First-principles data

r²SCAN predicts that orthorhombic Ba₄MgZr₃O₁₁ (Amm2) has a total spin moment of 0.00 μB/formula unit.
r2SCAN+D3 gives C14 HfMn2 (P63/mmc) (remark: in its own antiferromagnetic order) a total spin moment of 0.00 μB/formula unit.